Within DFT-HSE06, Pb3TiO5 (space group P21/m) is found to have a unit-cell volume of 305.3 Å³, a number of formula units Z of 2 and a volume per atom of 16.96 Å³.
In4GaAl3N8 (space group Cm) was studied in DFT-PBE, where its unit-cell volume equals 427.4 Å³ and its number of formula units Z equals 2.
Within MACE-MPA-0 (machine-learned potential), CsRbV2N4 (space group F-43m) is found to have a unit-cell volume of 581.8 Å³ and a number of formula units Z of 4.
Nb11Pt5 (space group I-42m) was studied in DFT-r2SCAN, where its unit-cell volume (32 atoms) equals 546.6 Å³ and its volume per atom equals 17.08 Å³.